First-principles data

When C24H24Cl2N8O4Pt in P-1, No. 2 is calculated with r2SCAN+rVV10, the Vzz(Cl) is 2.03 ×10²¹ V/m², the asymmetry parameter η of the Cl EFG tensor is 0.29, the Cl quadrupolar coupling constant CQ (absolute value) is 4.01 MHz and the highest-frequency Cl NQR line is 2.03 MHz.
We ran r2SCAN on TaVGeC in P-6m2, No. 187 and found that its Ta 5d orbital occupancy per atom is 4.0, its centre of gravity of the occupied Ta 5d states with respect to the Fermi energy is -3.91 eV, its V 3d orbital occupancy per atom is 3.9, its centre of gravity of the occupied V 3d states with respect to the Fermi energy is -2.69 eV, its Ge 4s orbital occupancy per atom is 1.4 and its centre of gravity of the occupied Ge 4s states with respect to the Fermi energy is -9.21 eV.
When Cs2RhCl2F4 in I4/mmm, No. 139 is calculated with r2SCAN shifted to the HSE06 gap, the refractive index n (λ → ∞) is 1.71, the high-frequency dielectric constant is 2.93, the real part of the complex refractive index at 589 nm is 1.76, the long-wavelength birefringence is 0.154, the birefringence (λ = 589 nm) is 0.178 and the direct-transition absorption onset at α = 1 × 10⁴ cm⁻¹ is 4.60 eV.
We ran r2SCAN+rVV10 on C15H14N4O in P2_1, No. 4 and found that its Vzz(O) is 17.2 ×10²¹ V/m², its asymmetry parameter η of the O EFG tensor is 0.70, its O quadrupolar coupling constant CQ (absolute value) is 10.7 MHz and its highest-frequency O NQR line is 2.96 MHz.
We ran r2SCAN+rVV10 on Li3PaPu2Te6 in C2/m, No. 12 and found that its electronic density of states at the Fermi level N(EF) is 0.81 per eV per atom.
When diopside (CaMgSi2O6) in C2/c is calculated with r2SCAN, the Froehlich coupling parameter of the electron polaron is 2.15, the Eb (electron polaron) is 164 meV, the electron-polaron mass m_pol is 0.70 m_e, the hole Fröhlich coupling constant is 6.51 and the average longitudinal optical (LO) phonon energy is 74 meV.
When NaBaNpBr6 in P-31c, No. 163 is calculated with r2SCAN+U, the absolute difference between majority- and minority-spin VBM energies is 1.54 eV and the energy of the other spin channel's band edge above the conduction band minimum is 0.78 eV.
We ran HSE06 on potassium hexafluororuthenate(V) (KRuF6) in R-3, No. 148 and found that its lowest zone-center optical phonon frequency (negative if imaginary) is 22.46 cm^-1.
We ran r2SCAN+U on Li2AgNiF6 in P1 and found that its Curie–Weiss temperature is -111 K.
We ran r2SCAN on LiCu8 in C2/m, No. 12 and found that its V/N is 11.5 Å³ per atom.
We ran r2SCAN on Y2MgPd3Al4 in P-4m2 and found that its real part of the relative permittivity at 633 nm is -9.6 and its absorptive part ε2 of the complex permittivity for 633 nm light is 8.6.
We ran r2SCAN+rVV10 on P63/mmc Ti2InN(0001) on P63/mmc Mg(0001) and found that its interfacial work of separation is 3.14 J/m^2, its smallest cross-interface atomic separation is 3.05 Å and its contact potential difference Φ(Ti2InN) − Φ(Mg) is 1.05 eV.